First-principles data

According to GGA-PBEsol, GeInTe₂ (No. 166) (+1% uniaxial strain along [1-100]) has a N(E) within ~0.2 eV of EF of 0.417 states/eV per atom, an average band velocity magnitude at EF of 7.494 10⁵ m/s, a strain energy per atom of 0.388 meV/atom and a uniaxial stress (+ tensile, − compressive) of 0.456 GPa. At the HSE level, L12 AuCu₃ shows a calculated electronic band gap of 0.0 eV. Experiment gives it a band gap of 0 eV (a metal, no gap). At the HSEsol level, Ge₂Te₃ (No. 15) shows a calculated smallest direct gap of 1.49 eV, a density of 5.22 g/cm^3 and a decomposition energy ΔEd (compound minus competing phases) of 25 meV/atom. At the LDA level, Cd₃MgSeTe₃ (No. 156) shows an E_form of -0.5 eV per atom. At the r2SCAN+rVV10 level, Br₈K₃MgRb₃ (No. 166) shows a volume per atom of 38 Å³ per atom. According to r2SCAN+rVV10, L21 Co₂FeAl (111) deposited on MoSi2-type TaNi₂ (110) has an ideal work of separation of 4.24 J m-2, a closest atomic contact across the interface of 2.26 Å and a work function difference (Co₂FeAl minus TaNi₂) of -0.95 eV. According to r²SCAN, YPd4In2Al (R-3m) has a T_lum (film thickness 10 nm) of 49 %, a width of the hyperbolic region of 0.00 eV and an interband ε2 averaged over 800–2500 nm of 27. At the r2SCAN+rVV10 shifted to the HSE06 gap level, NdPm₂Te₆Tl₃ (No. 12) (remark: 4f levels left out) shows a calculated offset of the absorption onset above the band gap of 1.29 eV, a direct-transition absorption onset at α = 10 × 10⁴ cm⁻¹ of 2.77 eV, an α_dir(589 nm) of 0.090 per μm and an ideal solar cell efficiency for a 0.5 μm thick absorber with direct absorption only of 5.8 %.